Calculated properties

We ran r2SCAN on AlPd2Y3 in P4/mmm and found that its bulk modulus is 82 GPa.
We ran r2SCAN on In6SrBa5 in Immm and found that its bulk modulus is 24 GPa.